| Compound | Space group | Method | Remark | Result |
|---|---|---|---|---|
| melt-quenched amorphous lead gallium tellurium oxide (Pb0.46Ga0.4Te0.14O1.34) | - | r2SCAN+rVV10 | a learned potential made the glass; this method failed its lab check; its conductivities tend to be low | κ at 300 K in the Allen-Feldman model 0.389 W/mK; thermal diffusivity (300 K) 0.197 mm²/s |
| tetragonal Sr2Au4Zn3Al intermetallic | P-4m2 | r2SCAN | - | interband contribution to ε2 at 0.5 eV 106; interband contribution to ε2 at 0.75 eV 62; interband contribution to ε2 at 1 eV 40; interband contribution to ε2 at 1.25 eV 29; interband contribution to ε2 at 1.5 eV 23; interband contribution to ε2 at 2 eV 16 |
| NiSb4Te7 | P-3m1 | optPBE-vdW | - | cell volume per atom 31.5 A^3/atom |
| cubic CaLaZn4 intermetallic | F-43m | N12 | - | enthalpy of formation -0.26 eV/atom |